DFT results

- triclinic GaS₂ (P1̄), hole carriers: HSE06 + spin-orbit coupling 600 K Seebeck coefficient when doped to 1e+18 carriers per cubic centimeter 766 μV K⁻¹, 600 K Seebeck coefficient when doped to 1e+19 carriers per cubic centimeter 568 μV K⁻¹, 600 K Seebeck coefficient when doped to 1e+20 carriers per cubic centimeter 370 μV K⁻¹, 600 K Seebeck coefficient when doped to 1e+21 carriers per cubic centimeter 174 μV K⁻¹
- FrAuH2 (R-3m): r2SCAN+rVV10 shifted to the HSE06 gap direct absorption edge (α = 1 μm⁻¹) 4.33 eV, calculated absorption onset energy minus bandgap 0.29 eV, direct absorption edge (α = 10 μm⁻¹) 4.52 eV, absorption coefficient at 589 nm from direct transitions 0.00 per μm, maximum theoretical PV efficiency for a 0.5-micrometer-thick absorber (direct absorption only) 0.0 %
- monoclinic CsCaBiO₃ (P2₁/m): r2SCAN+rVV10 volume per atom 22.0 Å^3/atom
- trigonal Ni₂RuRh₂ (P3̄m1): DFT-r2SCAN reflectance (λ = 450 nm) 75 %, reflectance (λ = 550 nm) 78 %, reflectance (λ = 633 nm) 79 %, reflectance (λ = 650 nm) 80 %
- orthorhombic YThPd₂ (Amm2): DFT-r2SCAN DOS(EF) 0.88 per eV per atom
- AsP (R-3m), sheet, 3 layers: r2SCAN+D3(BJ) cleavage energy 0.49 J/m2
- tetragonal Ca₂YZn₂ (P4/mbm): DFT-r2SCAN heat of formation -0.17 eV atom⁻¹
- tetragonal CsCeTe₄ (P4/nbm): r2SCAN+rVV10 n-type DOS effective mass 4.8 m₀, effective DOS Nc (T = 300 K) 2.6e+20 per cm³, spacing of the two lowest conduction bands in the spin channel of the CBM 0.00 eV, energy separation to the opposite-spin conduction band minimum 0.12 eV, effective mass of holes 2.1 m₀, mdh* 2.5 m₀
- Rb2CuBr3Cl (Immm): r2SCAN+U+rVV10 DOS(EF) 0.14 per eV per atom
- TiAl(101) with a Mg(0001) overlayer: r2SCAN+rVV10 work of separation 2.04 J/m2, shortest interatomic distance across the interface 2.71 angstrom, ΔΦ (Mg relative to TiAl) -0.539 eV
- monoclinic Ba₃Ca₂As₄ (C2/m): DFT-PBEsol incompressibility 33 GPa
- monoclinic EuInGe₂O₇ (C2): DFT-r2SCAN energy above the ground-state hull 19 meV/atom, E_coh 5.09 eV atom⁻¹, density 5.79 g/cm3
- HfTe₂(0001) with a Sr₃SnO(110) overlayer: r2SCAN+rVV10 work of separation 0.86 J/m2, shortest interatomic distance across the interface 3.17 angstrom, ΔΦ (Sr₃SnO relative to HfTe₂) -2.96 eV
- triclinic C₁₃H₁₀N₄O₄ (P1̄): r2SCAN+rVV10 energy above the ground-state hull 418 meV/atom, E_coh 5.04 eV atom⁻¹, density 1.58 g/cm3
- TiPdSi (Pnma): r2SCAN + spin-orbit coupling (remark: The undoped crystal's own electrons and holes change the coefficient by 10 μV/K or more up to 10²¹ per cm³ at 300 K, up to 10²¹ at 600 K and up to 10²¹ at 900 K, and the second set's often at heavier doping and lower temperature too. Those values hang on the overlap, and on giving electrons and holes the same relaxation time. HSE06 gives these bands no gap) Seebeck coefficient along c at zero doping and T = 300 K 47 μV K⁻¹, Seebeck coefficient along c at zero doping and T = 600 K 24 μV K⁻¹, Seebeck coefficient along c at zero doping and T = 900 K -2 μV K⁻¹
- monoclinic Sc₃Se₂S₂ (C2/m): SevenNet-l3i5 (machine-learned potential) min. optical phonon freq. at Γ (imag. as negative) 81.25 cm⁻¹
- ZnVP2S6 (C2): spin-polarised G0W0@HSE06 energy of the lowest unoccupied d state relative to the CBM (G0W0 on HSE06) 0.77 eV
- monoclinic Ag₃VO₄: HSEsol heat of formation -1.15 eV atom⁻¹
- tetragonal Cs₂OsI₂Cl₄ (I4/mmm): r2SCAN+rVV10 n-type DOS effective mass 8.5 m₀, effective DOS Nc (T = 300 K) 6.2e+20 per cm³, spacing of the two lowest conduction bands in the spin channel of the CBM 0.04 eV, effective mass of holes 2.2 m₀, mdh* 2.0 m₀, hole effective density of states (Nv) at 300 K 7.2e+19 per cm³
- trigonal Sc₂SeO₆ (P321), temp. 300 K: DFT-r2SCAN median mean free path Λ of thermal energy carriers 45 nm, median velocity of the phonons responsible for heat conduction 3.7 km s⁻¹, τ_median of heat-conducting phonons 11 ps
- monoclinic LaCuAl₁₁ (C2/m): DFT-r2SCAN (remark: metallic, and in good metals electrons carry most of the heat) K/μ 2.37, longitudinal sound velocity vL 6.03 km s⁻¹, transverse sound velocity 3.13 km s⁻¹, average sound speed v_avg 3.51 km s⁻¹, Debye characteristic temperature 404 K, minimum lattice thermal conductivity κ_min 1.0 W/(m·K)
- triclinic CuIBr₃ (P1̄): r2SCAN+rVV10 electron effective mass along [11̄0] 0.12 m₀, me* (4° from [110]) 4.7 m₀, conduction-band effective mass at 4° from the normal to the (001) plane 43 m₀
- monoclinic Li₃CeSc₂Te₆ (C2/m): r2SCAN+rVV10 Sc-site Vzz -0.37 ×10²¹ V/m², quadrupole asymmetry parameter for scandium 0.28, magnitude of the Sc quadrupole coupling constant 1.99 MHz, highest pure quadrupole resonance frequency of scandium 0.423 MHz
- monoclinic LaY₂ScSe₄ (P2/m): DFT-r2SCAN plasma energy ħω_p 5.24 eV, rms electron group velocity at EF 6.57 ×10⁵ m/s, interconnect figure of merit ρλ 12.6 ×10⁻¹⁶ Ω m², minimum plasma frequency 5.17 eV, maximum plasma energy ħω_p 5.37 eV, ρλ along the most favorable axis 12.0 ×10⁻¹⁶ Ω m²